Calculated properties

| Formula | Symmetry | Method | Result |
|---|---|---|---|
| RbZnMnCl5 | C2/c | r2SCAN+U+rVV10 | Rb 4p orbital occupancy per atom 6.0; VBM-referenced center of mass of the occupied Rb 4p partial DOS -8.88 eV; Zn 3d orbital occupancy per atom 10; VBM-referenced center of mass of the occupied Zn 3d partial DOS -5.56 eV; Mn 3d orbital occupancy per atom 5.2; VBM-referenced center of mass of the occupied Mn 3d partial DOS -2.66 eV |
| C14H26AuF6N10Ni2O4P | P-1 | r2SCAN+rVV10 | Ni 3d orbital occupancy per atom 8.3; VBM-referenced center of mass of the occupied Ni 3d partial DOS -1.54 eV; Au 5d orbital occupancy per atom 9.0; VBM-referenced center of mass of the occupied Au 5d partial DOS -6.64 eV; C 2p orbital occupancy per atom 2.6; VBM-referenced center of mass of the occupied C 2p partial DOS -5.83 eV |
| Cu1 F6 Fr1 Ni1 | Imma | r2SCAN+U | Cu 3d orbital occupancy per atom 8.7; copper 3d band centre (filled states only, Fermi level at zero) -4.10 eV; Ni 3d orbital occupancy per atom 8.1; nickel 3d band centre (filled states only, Fermi level at zero) -2.02 eV; F 2p orbital occupancy per atom 5.7; fluorine 2p band centre (filled states only, Fermi level at zero) -3.33 eV |
| C8H3BrS3 | P21/c | r2SCAN+rVV10 | C 2p orbital occupancy per atom 3.0; H 1s orbital occupancy per atom 0.6; VBM-referenced center of mass of the occupied H 1s partial DOS -7.16 eV; S 3p orbital occupancy per atom 3.9; VBM-referenced center of mass of the occupied S 3p partial DOS -4.25 eV; Br 4p orbital occupancy per atom 5.0 |
| RbKTl2Br4 | P2/m | r2SCAN+rVV10 | Rb 4p orbital occupancy per atom 6.0; VBM-referenced center of mass of the occupied Rb 4p partial DOS -9.42 eV; K 3p orbital occupancy per atom 6.0; VBM-referenced center of mass of the occupied K 3p partial DOS -12.31 eV; Tl 6s orbital occupancy per atom 2.0; VBM-referenced center of mass of the occupied Tl 6s partial DOS -3.31 eV |
| K4 Pa1 S8 Y3 | R-3m | r2SCAN+rVV10 | K 3p orbital occupancy per atom 6.0; potassium 3p band centre (filled states only, Fermi level at zero) -15.51 eV; Y 4d orbital occupancy per atom 1.8; Pa 6d orbital occupancy per atom 2.4; Pa 5f orbital occupancy per atom 1.9; protactinium 5f band centre (filled states only, Fermi level at zero) -1.56 eV |
| Hf2 Ru1 Zr1 | P4/mmm | r²SCAN | Hf 5d orbital occupancy per atom 2.9; hafnium 5d band centre (filled states only, Fermi level at zero) -2.08 eV; Zr 4d orbital occupancy per atom 3.2; zirconium 4d band centre (filled states only, Fermi level at zero) -1.18 eV; Ru 4d orbital occupancy per atom 7.4; ruthenium 4d band centre (filled states only, Fermi level at zero) -2.74 eV |
| In4 La1 Ni1 | Cmcm | r²SCAN | In 5s orbital occupancy per atom 1.1; indium 5s band centre (filled states only, Fermi level at zero) -5.65 eV; In 5p orbital occupancy per atom 2.0; indium 5p band centre (filled states only, Fermi level at zero) -3.09 eV |
| C1 La6 P2 | P21/c | r2SCAN+rVV10 | La 5d orbital occupancy per atom 2.1; La 4f orbital occupancy per atom 0.2; lanthanum 4f band centre (filled states only, Fermi level at zero) -1.57 eV; C 2p orbital occupancy per atom 3.0; carbon 2p band centre (filled states only, Fermi level at zero) -2.02 eV; P 3p orbital occupancy per atom 3.8 |
| Ga3 Y4 Zn1 | Imm2 | r²SCAN | Y 4d orbital occupancy per atom 2.0; yttrium 4d band centre (filled states only, Fermi level at zero) -1.57 eV; Zn 3d orbital occupancy per atom 9.9; zinc 3d band centre (filled states only, Fermi level at zero) -7.13 eV; Ga 4s orbital occupancy per atom 1.1; gallium 4s band centre (filled states only, Fermi level at zero) -6.23 eV |
| Ag7Au3In2 | Cmmm | r²SCAN | In 5p orbital occupancy per atom 2.3; indium 5p band centre (filled states only, Fermi level at zero) -3.02 eV |
| Cu1 Rh1 Zn2 | P4/mmm | r²SCAN | Rh 4d orbital occupancy per atom 8.8; rhodium 4d band centre (filled states only, Fermi level at zero) -2.52 eV; Cu 3d orbital occupancy per atom 9.8; copper 3d band centre (filled states only, Fermi level at zero) -3.22 eV; Zn 3d orbital occupancy per atom 10; zinc 3d band centre (filled states only, Fermi level at zero) -7.56 eV |
| Co4 Mg1 P2 | P42/mnm | r²SCAN | Co 3d orbital occupancy per atom 7.9; cobalt 3d band centre (filled states only, Fermi level at zero) -2.04 eV; P 3p orbital occupancy per atom 3.9; phosphorus 3p band centre (filled states only, Fermi level at zero) -5.34 eV |
| Pb2 Pu1 Rb3 S6 | C2/m | r2SCAN+rVV10 | Pu 5f orbital occupancy per atom 5.0; VBM-referenced center of mass of the occupied Pu 5f partial DOS -1.71 eV; S 3p orbital occupancy per atom 4.7; VBM-referenced center of mass of the occupied S 3p partial DOS -2.01 eV |
| Cr2 Ni1 O8 Rb1 | P-3 | r2SCAN+U | Rb 4p orbital occupancy per atom 6.0; VBM-referenced center of mass of the occupied Rb 4p partial DOS -8.14 eV; Ni 3d orbital occupancy per atom 8.0; VBM-referenced center of mass of the occupied Ni 3d partial DOS -3.41 eV; Cr 3d orbital occupancy per atom 3.9; VBM-referenced center of mass of the occupied Cr 3d partial DOS -3.77 eV |
| Al1 In1 O3 | P63/mmc | r²SCAN | O 2p orbital occupancy per atom 5.1; VBM-referenced center of mass of the occupied O 2p partial DOS -2.59 eV |
| C8H18N2O12Se2V2 | P-1 | r2SCAN+U+rVV10 | N 2p orbital occupancy per atom 2.7; VBM-referenced center of mass of the occupied N 2p partial DOS -7.28 eV; H 1s orbital occupancy per atom 0.6; VBM-referenced center of mass of the occupied H 1s partial DOS -6.02 eV; V 3d orbital occupancy per atom 3.0; VBM-referenced center of mass of the occupied V 3d partial DOS -3.04 eV |
| Ni1 Sc2 Sn2 | C2/m | r²SCAN | Sn 5p orbital occupancy per atom 3.2; tin 5p band centre (filled states only, Fermi level at zero) -2.99 eV |
| BaLaCu2Ge2 | P-3m1 | r²SCAN | Cu 3d orbital occupancy per atom 9.7; copper 3d band centre (filled states only, Fermi level at zero) -2.90 eV; Ge 4s orbital occupancy per atom 1.5; germanium 4s band centre (filled states only, Fermi level at zero) -8.05 eV; Ge 4p orbital occupancy per atom 3.6; germanium 4p band centre (filled states only, Fermi level at zero) -1.75 eV |
| Co1 Mo2 Ni6 | C2/m | r²SCAN | Mo 4d orbital occupancy per atom 5.4; molybdenum 4d band centre (filled states only, Fermi level at zero) -3.37 eV; Co 3d orbital occupancy per atom 7.8; cobalt 3d band centre (filled states only, Fermi level at zero) -2.51 eV; Ni 3d orbital occupancy per atom 8.8; nickel 3d band centre (filled states only, Fermi level at zero) -2.20 eV |
| YHfGa6 | P4/mmm | r²SCAN | Ga 4p orbital occupancy per atom 2.0; gallium 4p band centre (filled states only, Fermi level at zero) -3.87 eV |
| Cu(NH3)Cl | I213 | r2SCAN+rVV10 | Cu 3d orbital occupancy per atom 9.7; VBM-referenced center of mass of the occupied Cu 3d partial DOS -1.68 eV; N 2p orbital occupancy per atom 4.4; VBM-referenced center of mass of the occupied N 2p partial DOS -7.48 eV; H 1s orbital occupancy per atom 0.5; VBM-referenced center of mass of the occupied H 1s partial DOS -8.56 eV |
| C10H22I2N10NiS2 | P-1 | r2SCAN+rVV10 | H 1s orbital occupancy per atom 0.6; VBM-referenced center of mass of the occupied H 1s partial DOS -7.11 eV; S 3p orbital occupancy per atom 3.8; VBM-referenced center of mass of the occupied S 3p partial DOS -3.30 eV; I 5p orbital occupancy per atom 5.7; VBM-referenced center of mass of the occupied I 5p partial DOS -0.63 eV |
| MnPaO5 | C2/c | r²SCAN | Mn 3d orbital occupancy per atom 4.7; manganese 3d band centre (filled states only, Fermi level at zero) -3.46 eV; Pa 6d orbital occupancy per atom 1.5; protactinium 6d band centre (filled states only, Fermi level at zero) -3.15 eV; Pa 5f orbital occupancy per atom 1.5; protactinium 5f band centre (filled states only, Fermi level at zero) -1.90 eV |
| Mg2V2O7 (magnesium pyrovanadate) | P-1 | r²SCAN | V 3d orbital occupancy per atom 2.9; VBM-referenced center of mass of the occupied V 3d partial DOS -3.14 eV; O 2p orbital occupancy per atom 5.0; VBM-referenced center of mass of the occupied O 2p partial DOS -2.06 eV |
| Na6 O6 W1 | R-3 | r²SCAN | W 5d orbital occupancy per atom 3.1; VBM-referenced center of mass of the occupied W 5d partial DOS -3.58 eV; O 2p orbital occupancy per atom 5.1; VBM-referenced center of mass of the occupied O 2p partial DOS -1.49 eV |
| LaBiSe3 | P21/m | r2SCAN+rVV10 | Se 4p orbital occupancy per atom 4.6; VBM-referenced center of mass of the occupied Se 4p partial DOS -2.17 eV |
| FrAtCl2 | R-3m | r2SCAN+rVV10 | At 6p orbital occupancy per atom 4.7; VBM-referenced center of mass of the occupied At 6p partial DOS -1.65 eV; Cl 3p orbital occupancy per atom 5.5; VBM-referenced center of mass of the occupied Cl 3p partial DOS -2.38 eV |
| RbPuO3(SeO3) | P1 | r2SCAN+U | Rb 4p orbital occupancy per atom 6.0; VBM-referenced center of mass of the occupied Rb 4p partial DOS -8.45 eV; Pu 6d orbital occupancy per atom 1.6; VBM-referenced center of mass of the occupied Pu 6d partial DOS -3.51 eV; Pu 5f orbital occupancy per atom 4.8; VBM-referenced center of mass of the occupied Pu 5f partial DOS -1.87 eV |
| Au1 Ba1 Ir1 Sb2 | P4/nmm | r2SCAN+rVV10 | Sb 5s orbital occupancy per atom 1.7; antimony 5s band centre (filled states only, Fermi level at zero) -9.77 eV; Sb 5p orbital occupancy per atom 3.7; antimony 5p band centre (filled states only, Fermi level at zero) -3.45 eV |
| C2 La2 Mn1 | C2/m | r²SCAN | La 5d orbital occupancy per atom 2.1; La 4f orbital occupancy per atom 0.2; lanthanum 4f band centre (filled states only, Fermi level at zero) -1.91 eV; Mn 3d orbital occupancy per atom 5.7; manganese 3d band centre (filled states only, Fermi level at zero) -2.20 eV; C 2p orbital occupancy per atom 3.2 |
| Ge3 Ir1 La3 | C2/m | r²SCAN | Ge 4s orbital occupancy per atom 1.4; germanium 4s band centre (filled states only, Fermi level at zero) -8.50 eV; Ge 4p orbital occupancy per atom 2.8; germanium 4p band centre (filled states only, Fermi level at zero) -2.53 eV |